Simulation summary

| Compound | Space group | Functional | Result |
|---|---|---|---|
| BaNiHfS<sub>3</sub> | No. 63 | DFT (r2SCAN) | cell volume V 488.9 Å³; number of atoms in the cell 24; volume per atom 20.37 Å³ |
| NaICl2 | P63/mmc | DFT (PBEsol) | conventional cell volume (Z = 2) 255.8 Å³; volume per atom 31.98 Å³ |